Computed values

When Cu3Ag2 in P4/nmm is calculated with r²SCAN, the ΔE_f is 0.05 eV per atom.
We ran r²SCAN shifted to the HSE06 gap on AuScS2 in R-3m and found that its calculated E_onset − E_g is 0.96 eV, its lowest photon energy with direct absorption coefficient α_dir ≥ 10 μm⁻¹ is 3.30 eV, its α_direct at λ = 589 nm is 0.00 per μm and its ideal solar cell efficiency for a 0.5 μm thick absorber with direct absorption only is 2.1 %.
We ran the Boltzmann equation for a metal (on r²SCAN's electron-phonon coupling, with PBEsol's spin-orbit correction) on α-hafnium and found that its conduction-electron mean free path at 300 K calculated with r2SCAN plus any correction for spin-orbit interaction is 5.0 nm, its ρ_ph(300 K) from r2SCAN with any SOC correction is 31.19 micro-ohm cm, its electrical resistivity of a square nanowire 8 nm wide at 300 K (r2SCAN, with any SOC correction) is 45.7 micro-ohm cm, its Drude transport lifetime τ_tr at T = 300 K is 9.3 fs, its resistivity along the most resistive direction divided by that along the least resistive (r²SCAN, any spin-orbit correction included) is 1.07 and its minimum over directions of the phonon-limited resistivity ρ at 300 K (r2SCAN, with SOC correction if any) is 29.80 micro-ohm cm.
We ran r²SCAN with HSE06 band edges on Cl substituting for O (Cl_O) in Sr4Nb2O9 in P6_3/m (12i site at (0.08, 0.35, 0.6)) and found that its E(+1/0) - E_VBM is 3.90 eV and its E(0/-1) - E_VBM is 4.30 eV.
When RbDyO2 in R-3m (300 K) is calculated with r²SCAN, the size of cubic forces relative to harmonic forces in per cent for classical thermal motion is 19, the four-phonon percentage of the total scattering rate of heat-carrying phonons is 14 and the percentage of κ_lat carried by phonon coherences is 2.
When CaGa4O7 in C2/c is calculated with r²SCAN+rVV10 (remark: doubtful: it includes the strain energy of another functional's geometry), the ΔE_f is -2.36 eV per atom.
When Ti2Ta3Ru in P63/mmc is calculated with r²SCAN, the ratio of absorption cross-section to particle volume for a small sphere suspended in water at wavelengths of 400 to 700 nm is 12 μm²/μm³ and the ratio of absorption cross-section to particle volume for a small sphere suspended in water at wavelengths of 700 to 1350 nm is 2.8 μm²/μm³.
When FeRuSb6 in C2/m is calculated with r²SCAN+rVV10, the Fe 3d contribution to N(E_F) in states per eV per Fe atom is 0.26, the Ru 4d contribution to N(E_F) in states per eV per Ru atom is 0.19, the Sb 5s contribution to N(E_F) in states per eV per Sb atom is 0.007 and the Sb 5p contribution to N(E_F) in states per eV per Sb atom is 0.14.
When SnTaTe2 in P-6m2 is calculated with r²SCAN+rVV10, the closest Ta–Te contact distance is 2.77 Å and the closest Sn–Te contact distance is 3.14 Å.
When SrPd11Si in C2/m is calculated with r²SCAN, the plasma frequency is 3.11 eV, the Fermi-surface rms average of v_F is 2.60 ×10⁵ m/s, the bulk resistivity × electron mean free path is 15.4 ×10⁻¹⁶ Ω m², the ω_p,min is 2.59 eV, the highest plasma frequency ω_p in any direction is 3.41 eV and the best-axis ρλ is 13.5 ×10⁻¹⁶ Ω m².
When Mn3FeCo4 in P4/mmm is calculated with HSE, the magnetic moment per atom is 2.43 μ_B/atom.
We ran r²SCAN on Rh3In2Sn2 in R-3m (remark: metallic, and in good metals electrons carry most of the heat) and found that its bulk modulus divided by modulus of rigidity is 2.62, its v_l is 4.52 km/s, its transverse speed of sound is 2.27 km/s, its average elastic wave velocity v_m is 2.55 km/s, its Debye temperature θ_D is 288 K and its lower limit of lattice thermal conductivity is 0.72 W/(m K).
When ytterbium arsenate in I4_1/amd is calculated with r²SCAN, the theoretical density is 6.80 g/cm^3.
We ran r²SCAN on Mn2FeAl3 in P4/mmm (remark: doubtful: it relaxed to a cell whose proportions differ from the given one's by over 8%) and found that its calculated energy gap is 0.00 eV.
We ran r²SCAN on 12H-Na2Ba6Ru2V2O17 and found that its bulk modulus divided by modulus of rigidity is 1.98, its v_l is 4.94 km/s, its transverse speed of sound is 2.71 km/s, its average elastic wave velocity v_m is 3.02 km/s, its Debye temperature θ_D is 364 K and its lower limit of lattice thermal conductivity is 0.94 W/(m K).
We ran r²SCAN+rVV10 on orthorhombic Ba3GeO(010) on top of hexagonal thallium indium disulfide (10-10) and found that its separation work is 1.06 J m⁻² and its minimum distance across the interface d_min is 2.34 Å.